DFT results

Task: estimate the AMSET without the carriers' screening of phonons (r2SCAN's bands fitted to HSE06's, without spin-orbit coupling) result for Ba₄Bi₂O [I4mm, #107] (temperature: 600, bands: hse06, carriers: holes, doping: 19).
Answer: AMSET-predicted Seebeck coefficient α at nh = 10¹⁹ cm⁻³ and T = 600 K 367 μV/K, peak thermoelectric power factor (PF) for holes calculated with AMSET at 600 K 7.9 μW/(cm K²), peak thermoelectric power factor (PF) for holes along the most favorable axis calculated with AMSET at 600 K 11.8 μW/(cm K²), AMSET p-type PF_best/PF_worst at 600 K and the optimal doping for the best axis 42.5 and ZT_max (p-type, T = 600 K, κph assumed) 0.40